Computed values

TaP(103)/PrSF(001); r2SCAN+rVV10; shortest distance across: 2.19 Å; interface dipole: 0.15 eV
Nb2Se9 (space group P-1); r2SCAN+rVV10; bulk modulus: 22 GPa
amorphous Hf52Sc24Si17Al7 oxynitride with 50% N; r2SCAN+rVV10 (remark: a learned potential made the glass); Cahill-Pohl minimum thermal conductivity at 300 K: 1.0 W/(m K); Cahill-Pohl minimum thermal conductivity at high temperature: 1.2 W/(m K); longitudinal speed of sound: 5.37 km/s; transverse speed of sound: 2.85 km/s
MgAc$_{2}$NiO$_{6}$ (space group Fm$\bar{3}$m), $\mathrm{N_{O}}$ defect, 1 out of 24; DFT-HSE06; net spin moment of the cell: 1 μB; largest spin moment on one atom: 0.701 μB
Y$_{2}$PtAu (space group P2$_{1}$/m); DFT-r2SCAN; states at the Fermi level: 0.57 per eV per atom
Mg$_{2}$ZnWN$_{4}$ (space group I$\bar{4}$2m); DFT-r2SCAN; energy of formation: -0.82 eV/atom
Ba2CoNi3Si4 (space group P-4m2); DFT-PBEsol; bulk modulus: 66 GPa
Mg$_{2}$Al$_{4}$Si$_{5}$O$_{18}$ (space group Cccm); DFT-HSE06; electronic permittivity: 2.27; refractive index: 1.51; birefringence: 0.004; reflectance below the gap: 0.041; electronic polarisability: 27.6 Å³ per formula unit; vs observed: refractive index 1.549 (cordierite, orthorhombic, at 589 nm), size of the birefringence 0.008 (cordierite, at 589 nm)
InAlAs$_{2}$ (space group R3m); r2SCAN+rVV10 and r2SCAN; strongest infrared line: 328 cm-1; strongest infrared line's intensity: 517 km/mol; total infrared intensity: 1119 km/mol; highest polar longitudinal frequency: 378 cm-1
Sc$_{3}$RuPt$_{2}$Ga$_{3}$ (space group P$\bar{6}$2m); DFT-r2SCAN; electrons per atom (filled shells, Ga 4s): 1.2; band centre from the Fermi level (filled shells, Ga 4s): -6.76 eV; electrons per atom (filled shells, Ga 4p): 2.3; band centre from the Fermi level (filled shells, Ga 4p): -2.92 eV
Cr6Al2GaB6 (space group C2/m), +1% biaxial strain in the (100) plane; OFR2; density of states within about 0.4 eV of the Fermi level: 0.634 states/eV per atom
SnNbMoO$_{6}$ (space group P4$_{2}$nm); r2SCAN+U shifted to the HSE06 gap; refractive index at 589 nm (across c): 2.48; refractive index at 589 nm (along c): 2.64